Rb3SiH7 in P4/mbm, tetragonal; r2SCAN shifted to the HSE06 gap; n⊥c (λ = 589 nm) 1.75; refractive index for 589 nm light polarised parallel to the c-axis 1.77
monoclinic ZrO2 in P21/c, N on O's site next to Si on Zr's site; r2SCAN meta-GGA (remark: N_O–Si_Zr(+5) can rearrange into a lower defect; N_O–Si_Zr(+5) may not be converged; N_O–Si_Zr(+4) has rearranged away from the named sites); transition level ε(+5/+4) measured from the VBM 0.27 eV
KNiScF6 in Imma, orthorhombic; r2SCAN+U; electron effective mass along c 2.7 mₑ; effective mass of electrons along the crystallographic b axis 3.9 mₑ; effective electron mass in the a direction 5.7 mₑ
Li6NiF8 in Fm-3m, cubic; r2SCAN+U; number of electrons in occupied 3d states per Ni atom 8.2; nickel 3d band centre (filled states only, valence band top at zero) -1.63 eV; number of electrons in occupied 2p states per F atom 5.8; fluorine 2p band centre (filled states only, valence band top at zero) -2.99 eV
RuIrF6 in P312, trigonal; r2SCAN meta-GGA (remark: without LO-TO splitting); highest phonon wavenumber at q = 0 (without LO–TO splitting) 557 cm⁻¹
LiCuHfSe3 in P2_1/m, monoclinic; r2SCAN meta-GGA; energy above the convex hull 7 meV per atom; energy of cohesion 4.42 eV/atom; density 6.48 g/cm3; ΔHf (incl. SOC) -1.184 eV/atom
LaZrTe3 in C2/m, monoclinic; HSE06 hybrid DFT; magnitude of the largest Zr magnetic moment within atomic spheres 0.49 Bohr magnetons
Zr4PbC3 in R-3m, rhombohedral; r2SCAN meta-GGA; density 7.95 g/cm3; ΔE vs. competing phases 22 meV per atom; energy of cohesion 6.95 eV/atom; DOS(EF) 0.32 per eV per atom
Li2BaSnS4 in I-42m, tetragonal; r2SCAN meta-GGA; r2SCAN high-frequency relative permittivity 4.62
FeCoPt2O6 in Cmmm, orthorhombic; r2SCAN-L; calculated band gap 0.00 eV
glassy germanium-tellurium-selenium (38 at.% Ge, 22 at.% Te and 40 at.% Se); r2SCAN+rVV10 (remark: a learned potential made the glass); average Born dynamical charge of germanium 2.26 e; average Born dynamical charge of selenium -1.61 e; average Born dynamical charge of tellurium -0.96 e
hafnon (hafnium silicate), La_Hf–P_Si; HSE06 hybrid DFT (remark: La_Hf–P_Si(-4) has rearranged away from the named sites; some electrons of La_Hf–P_Si(-4) may be the host's own; La_Hf–P_Si(-4) may not be converged); metastable transition level ε(-3/-4) measured from the VBM 6.19 eV; metastable transition level ε(-3/-4) measured down from the CBM 1.05 eV
Rb2NbCl6 in Fm-3m; r2SCAN+rVV10; energy above the convex hull 0.0 meV per atom; energy of cohesion 3.82 eV/atom; density 3.21 g/cm3
La3Al2Sn4 in C2/m, monoclinic; r2SCAN meta-GGA; real part ε1 of the complex permittivity for 633 nm light 1.4; dielectric loss factor ε″ at 633 nm wavelength 14
wurtzite AlN in P63mc, Na on Al's site; DD-RSH-CAM; ZPL energy for electron capture by the -1 charge state 3.87 eV; E_rel (e⁻ capture at q = -1) 0.88 eV; avg. phonon energy (e⁻ capture at q = -1) 79 meV; lower-bound estimate of the Huang–Rhys parameter S for electron trapping in charge state -1 11.2; classical barrier for nonradiative electron capture in the -1 charge state 2.54 eV; peak photon energy emitted if electron capture by the -1 charge state is radiative 2.99 eV
Sc2InO in R-3m, rhombohedral, at 3 GPa; GGA-PBEsol; volume 16.0 A^3/atom
Ti2Nb3Mo2 in C2/m; r2SCAN meta-GGA; 3d-projected local density of states at the Fermi level per eV per titanium atom 1.26; 4d-projected local density of states at the Fermi level per eV per niobium atom 1.01; 4d-projected local density of states at the Fermi level per eV per molybdenum atom 0.61
BaCaMnCoO5 in I4/mmm, tetragonal, -1% uniaxial strain along [001]; r2SCAN meta-GGA; calculated band gap 0.00 eV
Fm-3m TaC(100) on I41/amd ZrSiO4(100); r2SCAN+rVV10 (remark: this method failed a lab check: work of separation); work of separation 1.09 J/m2
Cd5Cu in Cmmm, orthorhombic, at 4 GPa; MS-B86bl; N(E) within ~0.2 eV of EF 0.333 states/eV per atom
FeIn2Te3Se in P1, triclinic; r2SCAN+rVV10; ∂Eg/∂p -18.2 meV/GPa; calculated bandgap volume deformation potential αV 0.55 eV; calculated direct-gap volume deformation potential aV -0.03 eV; logarithmic volume derivative of the magnetic moment 0.11; inverse volume compressibility 30.0 GPa
Ba4PoTe3 in Pm-3m, +2.4% biaxial strain in the (001) plane, other dimensions held; HSE06 hybrid DFT; calculated smallest direct gap 2.311 eV
RbSnCl3 in Pnma, gap: G0W0; the Bethe-Salpeter equation (on r2SCAN's bands, from G0W0's gap); calculated E_opt (lowest bright exciton, QP gap from G0W0) 4.55 eV
Sn6S5Se in C2/m, monoclinic; SevenNet-l3i5 (machine-learned potential); lowest optical phonon frequency at Γ (imaginary shown as negative) -74.79 cm⁻¹
ordered In0.25Al0.75As in P-43m, cubic, -1.6% uniaxial strain along [001]; GGA-PBEsol; elastic strain energy 1.225 meV per atom; stress along the uniaxial loading direction (positive for tension) -0.989 GPa
Ba2TcSe4 in I4/mmm, tetragonal; TM (remark: doubtful: it includes the strain energy of another functional's geometry); formation energy per atom -1.22 eV/atom
Hg2Mn3O8 in C2/m, monoclinic, at 600 K; r2SCAN+U; phononic part of the thermal conductivity for heat flow along the crystallographic a axis 2.4 W/(m·K); b-axis lattice thermal conductivity 2.7 W/(m·K); κL along c 3.8 W/(m·K)
SrIrBN in P4/nmm, tetragonal; r2SCAN meta-GGA; number of electrons in occupied 5d states per Ir atom 8.0; normalized first moment of the occupied Ir 5d projected density of states about EF -2.66 eV; number of electrons in occupied 2p states per B atom 2.1; normalized first moment of the occupied B 2p projected density of states about EF -4.46 eV; number of electrons in occupied 2p states per N atom 4.4; normalized first moment of the occupied N 2p projected density of states about EF -2.61 eV
CaRhGe2 in Cmcm, orthorhombic; r2SCAN meta-GGA; formation energy per atom -0.66 eV/atom
YScNi10 in Pmmm; r2SCAN meta-GGA; calculated band gap 0.00 eV
AgZnGaTe3 in Cm, monoclinic, V_Te, site 2a at 0.5 0 0.73; r2SCAN+rVV10 with HSE06 band edges; zero-phonon line energy E_ZPL for capture of a hole by the defect with charge -1 0.59 eV; reorganization energy for hole capture by the q = -1 defect 0.31 eV; ⟨ħω⟩ (h⁺ capture, initial q = -1) 9 meV; Huang–Rhys factor S (lower bound, hole capture, q = -1) 33.2; classical barrier for nonradiative hole capture in charge state -1 0.06 eV
BiFe(SeO3)3 in P2_12_12_1, orthorhombic; r2SCAN+U; energy above the convex hull 0.0 meV per atom; density 5.02 g/cm3; ΔHf (incl. SOC) -1.135 eV/atom